First-principles data

| crystal | functional | volume of the conventional unit cell (2 atoms) [Å³] | volume per atom [Å³] |
|---|---|---|---|
| hcp Ir | r2SCAN | 28.72 | 14.36 |